Computed values

| Crystal | Space group | Method | Result |
|---|---|---|---|
| Bi4Se2S | R-3m | GFN1-xTB (tight binding) | volume of the conventional unit cell (hexagonal axes) 557.0 Å³; number of formula units Z 3 |
| TiHfN2 | No. 123 | r2SCAN+rVV10 | cell volume 42.40 Å³; number of formula units Z 1 |
| Zn3Ca2Ge | No. 26 | PET-OMat-S (machine-learned potential) | unit cell volume (Z = 2) 254.7 Å³ |
| In5La4Se13 | No. 55 | DFT-r2SCAN | cell volume V 1196 Å³; number of atoms in the cell 44 |
| SnTi7Ni16O32 | No. 215 | DFT-HSE06 | unit-cell volume 583.5 Å³; number of formula units Z 1; volume per atom 10.42 Å³ |
| MoSc6O12 | No. 148 | DFT-r2SCAN | cell volume (hexagonal axes, 57 atoms) 644.1 Å³ |
| Ti2Ni2NdLa3O12 | No. 2 | r2SCAN+U | unit cell volume 486.4 Å³; number of formula units Z 2 |
| Bi2CdMg2 | No. 115 | DFT-r2SCAN | unit cell volume 158.9 Å³; number of atoms in the cell 5 |
| PtIrSi2 | No. 31 | DFT-PBE | cell volume V (8 atoms) 119.0 Å³ |
| ScSbSe2Te | R3m | MACE-MPA-0+D3(BJ) (machine-learned potential) | cell volume V (hexagonal axes, 15 atoms) 393.6 Å³ |
| SnSeClI | Cm | PBE+D3(BJ) | volume of the unit cell (Z = 8) 1034 Å³; volume per atom 32.32 Å³ |
| Cu2In2O2SSe | P4mm | rev-vdW-DF2 | conventional cell volume (8 atoms) 125.7 Å³; volume per atom 15.72 Å³ |
| CrF3 | No. 14 | r2SCAN+U | unit-cell volume 379.8 Å³; number of formula units Z 8 |
| VAuCs2S4 | No. 70 | r2SCAN+rVV10 | volume of the unit cell 1908 Å³; number of formula units Z 8 |
| PbSi3CGe3 | No. 156 | DFT-PBEsol | conventional cell volume (Z = 1) 163.7 Å³ |
| Y2Se2Te | No. 71 | DFT-r2SCAN | unit cell volume 322.4 Å³; number of formula units Z 2 |
| HgAu2GeTe4 | No. 121 | OFR2 | conventional cell volume (16 atoms) 495.3 Å³; volume per atom 30.96 Å³ |
| WSi | P4/nmm | DFT (LDA) | unit cell volume 54.98 Å³; number of formula units Z 2; volume per atom 13.74 Å³ |
| Al4Co3Li2 | No. 139 | DFT-r2SCAN | cell volume (Z = 2) 234.5 Å³ |
| SiGe | P63/mmc | DFT-r2SCAN | unit-cell volume 71.11 Å³; number of formula units Z 2; volume per atom 17.78 Å³ |
| ZnAgPO4 | No. 82 | SevenNet-0 (machine-learned potential) | conventional cell volume (Z = 2) 207.7 Å³ |
| MnNi2BaO6 | No. 149 | DFT-r2SCAN | cell volume 130.3 Å³; number of formula units Z 1; volume per atom 13.03 Å³ |
| PtS | P42/m | DFT-HSE06 | unit cell volume (Z = 8) 272.9 Å³; volume per atom 17.05 Å³ |
| rock-salt ScP | - | DFT-PBE | unit-cell volume (Z = 4) 150.2 Å³ |